Computed values

## Bi3SrO6 (R-3)
r²SCAN+rVV10 results
magnetization M: 0.10 μ_B/atom

## AlZnBS4 (I-4)
LDA results
B0: 71 GPa

## BaInOsO6 (P312)
r2SCAN results
number of electrons in occupied 5d states per Os atom: 4.8
occupied Os 5d band center relative to the valence band maximum: -6.25 eV
number of electrons in occupied 2p states per O atom: 4.9
occupied O 2p band center relative to the valence band maximum: -3.57 eV

## Nb3Te4(10-10) (P63/m) on bismuth telluride (0001) (R-3m)
r²SCAN+rVV10 results
d_min (film–substrate): 2.93 Å